DFT results

- barium zinc antimonide (BaZnSb₂) (No. 139): r2SCAN+rVV10 ρ 6.23 g/cc, decomposition energy (negative if stable) 7 meV per atom, E_coh per atom 3.12 eV per atom, electronic DOS g(E_F) 0.13 per eV per atom; vs measured: density 6.12 g/cm³ (SrZnBi2 type, single crystal, X-ray density, X-ray diffraction)